DFT (r2SCAN) gives YNbFe4 (F-43m, No. 216) a volume of the conventional unit cell of 363.6 Å³ and a number of atoms in the cell of 24.

SevenNet-0+D3(BJ) (machine-learned potential) predicts that CaGeP2 (I-42d) (remark: doubtful: it relaxed to a cell whose proportions differ from the given one's by over 8%) has a volume of the conventional unit cell of 338.8 Å³ and a number of formula units Z of 4.

DFT (LDA) gives Pt2Ga (P63/mmc, No. 194) a volume of the conventional unit cell (6 atoms) of 87.41 Å³.

vdW-DF2 gives Zr2PtH2 (I4/mmm, No. 139) a volume of the conventional unit cell of 140.4 Å³, a number of formula units Z of 2 and a volume per atom of 14.04 Å³.

r²SCAN+rVV10 predicts that Pd5Ge2Si3 (P4/mmm, No. 123) has a volume of the conventional unit cell (10 atoms) of 147.5 Å³.

LAK predicts that zinc-blende SnGe has a volume of the conventional unit cell of 244.8 Å³, a number of formula units Z of 4 and a volume per atom of 30.60 Å³.

MACE-MPA-0 (machine-learned potential) predicts that Co2PtNi (Cmmm, No. 65) has a volume of the conventional unit cell of 99.08 Å³ and a number of atoms in the cell of 8.

r²SCAN+D3(BJ) gives W3MoS4Te4 (Pm, No. 6) a volume of the conventional unit cell of 267.1 Å³ and a number of formula units Z of 1.

DFT (r2SCAN) gives AlB2-type manganese diboride a volume of the conventional unit cell (Z = 1) of 23.67 Å³.

DFT-PBEsol predicts that NbMo (Fd-3m) has a volume of the conventional unit cell (16 atoms) of 260.2 Å³ and a volume per atom of 16.26 Å³.

DFT (r2SCAN) predicts that Y4PtS3 (Cmmm) has a volume of the conventional unit cell (Z = 2) of 354.9 Å³ and a volume per atom of 22.18 Å³.

DFT-PBE predicts that CsW2N6 (Fd-3m, No. 227) has a volume of the conventional unit cell of 1241 Å³, a number of atoms in the cell of 72 and a volume per atom of 17.24 Å³.

DFT-PBEsol gives Ba3Hf2TiO9 (P-3m1, No. 164) a volume of the conventional unit cell of 205.6 Å³, a number of formula units Z of 1 and a volume per atom of 13.71 Å³.

DFT (r2SCAN) gives AgAl2O3I (Cm, No. 8) a volume of the conventional unit cell of 224.0 Å³ and a number of atoms in the cell of 14.

PET-OMAD-S (machine-learned potential) gives Zn2STe (P-4m2) a volume of the conventional unit cell of 93.49 Å³ and a number of formula units Z of 1.

r²SCAN+rVV10 predicts that FeZn12 (Im-3, No. 204) has a volume of the conventional unit cell (26 atoms) of 371.4 Å³.

DFT (r2SCAN) gives BaNd2S4 (Pnma, No. 62) a volume of the conventional unit cell (Z = 4) of 774.8 Å³.

DFT (r2SCAN) predicts that Ti3Mn3Sn2 (Pn-3m) has a volume of the conventional unit cell of 269.3 Å³, a number of atoms in the cell of 16 and a volume per atom of 16.83 Å³.

DFT (r2SCAN) predicts that InAlSn3N4 (P1, No. 1) has a volume of the conventional unit cell of 571.7 Å³ and a number of formula units Z of 4.

DFT-PBEsol gives Ga4Al3Sb2As5 (Imm2) a volume of the conventional unit cell of 684.5 Å³ and a number of atoms in the cell of 28.

r²SCAN+rVV10 gives Ba3Ge3H2 (C2/m, No. 12) a volume of the conventional unit cell of 896.0 Å³ and a number of atoms in the cell of 32.

DFT (r2SCAN) gives Pt8Ge (I4/mmm, No. 139) a volume of the conventional unit cell (18 atoms) of 274.3 Å³ and a volume per atom of 15.24 Å³.

DFT (r2SCAN) predicts that MgZn7S4Se4 (P3m1) has a volume of the conventional unit cell of 345.0 Å³ and a number of formula units Z of 1.

DFT (r2SCAN) predicts that Mg2GeSe4 (Pnma) has a volume of the conventional unit cell (28 atoms) of 673.7 Å³.